Computed values

[r2SCAN+rVV10] amorphous Si3H (density 1.947 g/cm³) (remark: a learned potential made the glass): Young's modulus E = 70.376 GPa, average coordination number = 3.989, average bond length = 2.355 Å, E_form = 0.204 eV atom⁻¹, hydrostatic pressure = 0.026 GPa
[r2SCAN+rVV10] amorphous Si:H (9 at.% H, density 2.272 g/cm³) (remark: a learned potential made the glass): Young's modulus E = 111.250 GPa, average bond length = 2.356 Å, E_form = 0.254 eV atom⁻¹, hydrostatic pressure = 0.392 GPa
[r2SCAN+rVV10] amorphous Si6CH3 (density 1.992 g/cm³) (remark: a learned potential made the glass): Young's modulus E = 77.2 GPa, average coordination number = 3.97, average bond length = 2.302 Å, E_form = 0.153 eV atom⁻¹, hydrostatic pressure = -0.15 GPa
[r2SCAN+rVV10] amorphous silicon-carbon-nitrogen (54 at.% Si, 15 at.% C and 31 at.% N, density 2.881 g/cm³) (remark: a learned potential made the glass): Young's modulus E = 241 GPa, average bond length = 1.911 Å, E_form = -0.438 eV atom⁻¹, hydrostatic pressure = -2.5 GPa
[r2SCAN+rVV10] amorphous Si0.879N0.121:H (9 at.% H, density 2.334 g/cm³) (remark: a learned potential made the glass): Young's modulus E = 118 GPa, average coordination number = 3.87, average bond length = 2.245 Å, E_form = 0.0448 eV atom⁻¹, hydrostatic pressure = 0.16 GPa
[r²SCAN] nickel (Ni) (space group R-3m, No. 166): elastic modulus = 264 GPa, Poisson's coefficient ν = 0.29, density = 9.23 g/cm^3, bulk modulus = 213 GPa, universal elastic anisotropy index = 0.24; vs experimental value: Ni (Fm-3m): Poisson's ratio 0.31 (293 K), bulk modulus 186 GPa (300 K); Ni (fcc, Fm-3m): Young's modulus 200 GPa, density 8.91 g/cm³ (298 K)
[r2SCAN+rVV10] amorphous B0.835C0.101N0.063:H (21 at.% H, density 2.464 g/cm³) (remark: a learned potential made the glass): Young's modulus E = 367.969 GPa, average coordination number = 5.539, average bond length = 1.716 Å, E_form = 0.178 eV atom⁻¹, hydrostatic pressure = 19.736 GPa
[r2SCAN+rVV10] amorphous Si0.311C0.689:H (39 at.% H, density 1.984 g/cm³) (remark: a learned potential made the glass): Young's modulus E = 112 GPa, average coordination number = 4.04, average bond length = 1.829 Å, E_form = 0.0550 eV atom⁻¹, hydrostatic pressure = 0.79 GPa
[r2SCAN+rVV10] amorphous Si–C–N–O (64 at.% Si, 17 at.% C, 11 at.% N and 8 at.% O, density 2.235 g/cm³) (remark: a learned potential made the glass): Young's modulus E = 123.149 GPa, average bond length = 2.046 Å, E_form = -0.266 eV atom⁻¹, hydrostatic pressure = -5.804 GPa